monoclinic gallium(II) telluride, H at an interstitial site (H_i), growth conditions most conducive to defect formation | r2SCAN+rVV10 with HSE06 band edges | formation energy with the Fermi level at midgap 1.73 eV
ZnVO3 (C2/c), no spin | SOGGA (remark: doubtful: it includes the strain energy of another functional's geometry) | ΔE with respect to the FM-initialized state 91.70 meV per V atom
amorphous Al46Hf28Si20La6 oxide | r2SCAN (remark: a learned potential made the glass) | static relative permittivity εr 10.680
Mg2Nb2VO8 (C2/c) | derived from displacements and Berry phases for the dielectric response (r2SCAN+U) | frequency of the softest polar mode 107 1/cm
PbCdSnS3 (P3m1) | PBEsol | hole effective mass (harmonic mean over directions) 0.435 m_0
Mo2B(001) deposited on K2Te(110) | r2SCAN+rVV10 (remark: this method failed a lab check: work of separation) | work of separation (WoS) 1.09 J/m²
LaAlTeSe (Pm), -0.75% uniaxial strain along [010] | HSE06 | a-axis length 4.383 Å | lattice parameter b 12.80 Å | c 6.137 Å | ρ 5.734 g/cm3 | average nearest-neighbor distance ⟨dNN⟩ 2.728 Å | minimum distance from Se to its nearest neighbors 2.473 Å
In0.25Al0.75As0.3125P0.6875/Ga0.625Al0.375As interface on GaAs(001) | HSE06 + SOC | barrier height for electrons going from In0.25Al0.75As0.3125P0.6875 to Ga0.625Al0.375As 0.261 eV | barrier height for holes going from In0.25Al0.75As0.3125P0.6875 to Ga0.625Al0.375As -0.477 eV | theoretical energy gap of In0.25Al0.75As0.3125P0.6875 2.029 eV | theoretical energy gap of Ga0.625Al0.375As 1.812 eV
Ti4IrGa (C2/m) | r2SCAN | EFG Vzz (Ga) -4.43 ×10²¹ V/m² | EFG asymmetry (Ga) 0.69 | unsigned quadrupole coupling constant (QCC) of Ga 18.3 MHz | highest NQR transition frequency for Ga 9.84 MHz
NiHf2S4 (Cm) | r2SCAN (remark: may be too low, without LO-TO splitting) | maximum phonon frequency 414 1/cm
Sc2WO6 (P42/mnm), Sc on W's site | HSE06 (remark: further charges may be stable) | (2−/3−) defect level above the top of the valence band 0.92 eV | (2−/3−) defect level below the bottom of the conduction band 3.01 eV
BaCuAu (P63/mmc) | r2SCAN | ρ 8.31 g/cm3 | formation energy with respect to competing phases 58 meV atom⁻¹ | cohesive energy 3.59 eV/atom | D(EF) 0.36 per eV per atom
Cr4(P4O13)(PO4)(P2O7) (P-1) | r2SCAN+U | N_3d(EF) of Cr in states/(eV·Cr atom) 0.60 | N_3p(EF) of P in states/(eV·P atom) 0.004 | N_2p(EF) of O in states/(eV·O atom) 0.13
YCdAsSe (C2/m), (130) facet | r2SCAN+rVV10 | surface energy γ 0.73 J/m²
Ag5In3 (C2/c) | r2SCAN | average atomic basin volume of silver from Bader analysis 19.0 Å³ | average atomic basin volume of indium from Bader analysis 19.9 Å³
Ga10Si2O19 (Cmc21) | HSE06 | theoretical bandgap energy 4.15 eV
Ag4PtSe3 (P21/c) | r2SCAN+rVV10 | theoretical minimum direct energy gap 0.63 eV
Rb3InSb2 (Ibam) | r2SCAN+rVV10 | c-axis hole effective mass 1.2 m_0 | hole eff. mass (a direction) 1.5 m_0 | b-axis hole effective mass 7.1 m_0
Ru(10-10) deposited on TlInSe2(110) | r2SCAN+rVV10 (remark: this method failed a lab check: work of separation) | work of separation (WoS) 1.33 J/m²
CsCdCoH6 (P312), at 12 GPa | DD-r2SCANH | theoretical minimum direct energy gap 4.767 eV
Bi4O2S2TeSe (Cm) | HSE06+D3(BJ) | theoretical minimum direct energy gap 1.061 eV | hole effective mass (harmonic mean over directions) 0.415 m_0
Ba3In2O6 (I4/mmm) | r2SCAN | minimum indium–oxygen bond distance d_min 2.08 Å | minimum barium–oxygen bond distance d_min 2.57 Å
C10H14Cl2MnN2O2 (P-1) | r2SCAN+rVV10 shifted to the HSE06 gap | index of refraction at 589 nm along a principal axis tilted 5° from b 1.59 | refractive index (589 nm, nearly ⊥ ab plane) 1.79 | 589 nm refractive index along an indicatrix axis inclined at 9° to a 1.81
NaAg3Ti2Se6 (Cm) | r2SCAN+rVV10 | B0 62 GPa